{"formula": "monoclinic C2N4O4S3", "sg": "C2/c", "case": "-1% biaxial strain in the (001) plane", "xc": "HSE06+D3", "d_max from N to its first coordination shell [Å]": 1.563, "lattice strain perpendicular to the (001) planes [%]": 0.573}